{"compound": "Li2TiTeO6", "space_group": "Fm-3m", "method": "DFT (PBEsol)", "unit cell volume (40 atoms) [Å³]": 446.7}
{"compound": "ZrMo2CN2", "space_group": "Imm2", "method": "DFT (PBEsol)", "volume of the conventional unit cell [Å³]": 129.9, "number of atoms in the cell": 12}
{"compound": "CaSi6", "space_group": "Cmcm", "method": "PBE+D3", "cell volume [Å³]": 510.2, "number of atoms in the cell": 28}
{"compound": "CaCu3Ga2", "space_group": "P6/mmm", "method": "r²SCAN+rVV10", "conventional cell volume [Å³]": 94.26, "number of formula units Z": 1}